Simulation summary

Q: What does r2SCAN+U give for CrMg2O8Ta2 (P-1, No. 2)?
A: The stiffness matrix element C44 is 47.1 GPa, the stiffness matrix element C55 is 63.4 GPa, the stiffness matrix element C66 is 80.0 GPa, the stiffness matrix element C14 is -6.9 GPa, the stiffness matrix element C15 is 36.6 GPa and the stiffness matrix element C16 is 14.6 GPa.

Q: What does r2SCAN give for B3NiSc (Cmcm, No. 63)?
A: The stiffness matrix element C11 is 377 GPa, the stiffness matrix element C12 is 96.6 GPa, the stiffness matrix element C13 is 88.3 GPa, the stiffness matrix element C22 is 533 GPa, the stiffness matrix element C23 is 79.7 GPa and the stiffness matrix element C33 is 512 GPa.